First-principles data

Calculations on YMn2Cd in R3m with MACE-MPA-0 (machine-learned potential) yield a volume of 20.1 Å³/atom.
Calculations on CoMn2SiO4 in #8 with r²SCAN+U yield a volume of 12.2 Å³/atom.
With r²SCAN, we obtain for Hf3V7MnAl in #156 a volume of 16.2 Å³/atom.
With r²SCAN+U, we obtain for Ba2V5O9 in #123 a volume of 11.9 Å³/atom.
Calculations on RbBrF2 in #166 (-2.25% biaxial strain in the (0001) plane) with r²SCAN yield a volume of 26.6 Å³/atom.
Calculations on BaCuP in P213 with r²SCAN yield a volume of 23.1 Å³/atom.
With optB88-vdW, we obtain for CrCu2 in #139 (remark: not the ground state; doubtful) a volume of 11.7 Å³/atom.
With SOGGA11, we obtain for CoWSb2 in #194 a volume of 19.1 Å³/atom.